Task: estimate the DFT-r2SCAN result for the (101) surface of Ba4LaO5 (space group I4) (ending in Ba over O, Ba, O and La).
Answer: vacuum work function 2.38 eV

Q: What does DFT-r2SCAN give for Sr₂CuIn₃ (space group #8)?
A: The unscreened Drude plasma energy is 3.46 eV, the minimum unscreened ħω_p over polarizations is 2.79 eV, the lowest plasmon energy is 10.92 eV, the plasmonic quality factor −ε1/ε2 at 633 nm is 0.10, the fraction of incident sunlight absorbed by an opaque specimen is 42 % and the visible light transmission (VLT) through a 10 nm film is 24 %.

Task: estimate the r2SCAN+rVV10 result for CdTe (space group #62).
Answer: single-crystal elastic constant C11 40.5 GPa, single-crystal elastic constant C12 12.7 GPa, single-crystal elastic constant C13 0.5 GPa, single-crystal elastic constant C22 47.0 GPa, single-crystal elastic constant C23 17.9 GPa and single-crystal elastic constant C33 25.3 GPa

Q: What does r2SCAN+rVV10 give for C₃H₉AsN₆O₄ (space group #2)?
A: The E_above_hull is 53 meV atom⁻¹, the crystal binding energy relative to isolated atoms is 4.37 eV per atom and the mass per unit volume is 2.07 g/cm³.

Task: estimate the DFT-r2SCAN result for Sc₆Ag₅Ga (space group #65).
Answer: imaginary part of the dielectric constant due to interband transitions at 0.5 eV 68, imaginary part of the dielectric constant due to interband transitions at 0.75 eV 24, imaginary part of the dielectric constant due to interband transitions at 1 eV 12, imaginary part of the dielectric constant due to interband transitions at 1.25 eV 12, imaginary part of the dielectric constant due to interband transitions at 1.5 eV 11 and imaginary part of the dielectric constant due to interband transitions at 2 eV 8.3

Q: What does r2SCAN+rVV10 give for La5SbS4 (space group Immm)?
A: The ρλ product along the least favorable axis is 24.7 ×10⁻¹⁶ Ω m².

Q: What does DFT-HSE06 give for MgGeBr4 (space group C2/m)?
A: The theoretical smallest direct band-gap energy Eg,dir is 3.56 eV and the theoretical electronic band gap Eg with SOC included is 3.29 eV.

Q: What does r2SCAN+U+rVV10 give for HgCrCl₃ (space group #148)?
A: The average Bader volume of Hg is 39.8 Å^3, the average Bader volume of Cr is 9.0 Å^3 and the average Bader volume of Cl is 26.3 Å^3.

Q: What does HSE06 with spin–orbit coupling give for conduction electrons in sulvanite Cu₃NbTe₄?
A: The max. power factor/τ (T = 300 K) is 14 ×10¹⁰ W/(m K² s), the max. power factor/τ (T = 600 K) is 31 ×10¹⁰ W/(m K² s) and the max. power factor/τ (T = 900 K) is 45 ×10¹⁰ W/(m K² s).

Q: What does r2SCAN with spin–orbit coupling give for conduction electrons in rock salt SrTe (space group #225)?
A: The absolute Seebeck coefficient S(T = 900 K) at doping level N = 1e+18 cm⁻³ is -625 uV/K, the absolute Seebeck coefficient S(T = 900 K) at doping level N = 1e+19 cm⁻³ is -428 uV/K, the absolute Seebeck coefficient S(T = 900 K) at doping level N = 1e+20 cm⁻³ is -235 uV/K and the absolute Seebeck coefficient S(T = 900 K) at doping level N = 1e+21 cm⁻³ is -82 uV/K.

Task: estimate the DFT-r2SCAN result for hexagonal InGaO₃ (ε = -2.25% along [11-20], all other strain components zero).
Answer: frequency of the lowest Γ-point optical mode (negative values denote imaginary frequencies) 85.94 cm-1, average electronic part of the relative permittivity 4.028 and n_avg (long-wavelength limit, mean over directions) 2.007

Task: estimate the r2SCAN+U result for RbBe₂CrF₈ (space group #148).
Answer: Curie temperature TC 0.74 K, mean-field ordering temperature 1.5 K, paramagnetic Curie–Weiss temperature 1.5 K and spin-wave bandwidth 0.39 meV

Task: estimate the DFT-r2SCAN result for PdAl₄Si (space group #166).
Answer: density of states within about 0.2 eV of the Fermi energy 0.293 states/eV per atom, Drude plasma energy ħω_p averaged over directions 5.980 eV, basal-plane Drude plasma energy ħω_p 6.771 eV, c-axis Drude plasma frequency 3.946 eV, orientationally averaged ρλ figure of merit 13.06 10⁻¹⁶ Ω m² and in-plane ρ0 × λ (⊥ c) 10.36 10⁻¹⁶ Ω m²

Task: estimate the DFT-r2SCAN result for M-YTaO4 (space group C2/c).
Answer: per-axis rms displacement of Y atoms from equilibrium at 298 K 0.063 Å, per-axis rms displacement of Ta atoms from equilibrium at 298 K 0.057 Å and per-axis rms displacement of O atoms from equilibrium at 298 K 0.077 Å

Task: estimate the r2SCAN+rVV10 result for Ba₂RhCu (space group #160).
Answer: single-crystal elastic constant C11 60.0 GPa, single-crystal elastic constant C12 30.2 GPa, single-crystal elastic constant C13 5.3 GPa, single-crystal elastic constant C33 27.6 GPa, single-crystal elastic constant C44 1.0 GPa and single-crystal elastic constant C14 0.8 GPa

Q: What does DD-r2SCANH give for K2TaNbO6 (space group Cm) (+2% uniaxial strain along [001], other dimensions held)?
A: The theoretical lowest direct bandgap is 4.803 eV.

Q: What does r2SCAN+rVV10 give for SnS on MoSe2?
A: The adhesion energy is 19.64 meV/Å², the vertical distance between the layers is 3.367 Å and the interface dipole Δ is -0.076 eV.

Q: What does r2SCAN+U shifted to the HSE06 gap give for NaInWF₆ (space group #163)?
A: The static index of refraction (electronic only) is 1.64, the ε_inf is 2.68, the refractive index n (λ = 589 nm) is 1.68, the long-wavelength Δn is 0.011, the Δn(589 nm) is 0.009 and the E_onset (direct absorption, α = 1/μm) is 3.21 eV.

Q: What does DFT-r2SCAN give for Sc₆NiRu (space group #139)?
A: The average Bader volume of Sc is 17.8 Å^3, the average Bader volume of Ni is 24.8 Å^3 and the average Bader volume of Ru is 31.4 Å^3.

Task: estimate the r2SCAN and r2SCAN+rVV10 result for CaSn₂P₂ (space group #194) (remark: has imaginary modes).
Answer: ε_inf 9.10, ionic dielectric constant 3.66, optical index n 3.02, optical birefringence 0.600, reflectivity below the band gap 0.252 and αe 25.0 Å³ per formula unit

Task: estimate the r2SCAN shifted to the HSE06 gap result for KF₂ (space group #5).
Answer: principal refractive index at 589 nm (axis inclined 10° to c) 1.33, refractive index at 589 nm nearly parallel to a* 1.55 and refractive index along the b axis at 589 nm 1.58

Task: estimate the r2SCAN+rVV10 result for YCl₃ (space group #163).
Answer: electron effective mass 2.60 m₀

Q: What does B3PW91 give for Tl₂PdF₃Br (space group #38) (+4.5% shear deformation between [001] and [100])?
A: The theoretical lowest direct bandgap is 3.221 eV.

Task: estimate the r2SCAN with HSE06 band edges result for a lanthanum substitutional on magnesium in MgO (at the allowed chemical potentials that minimize its formation energy) (remark: further charges may be stable).
Answer: defect formation energy at the valence band maximum (q = +1) -0.82 eV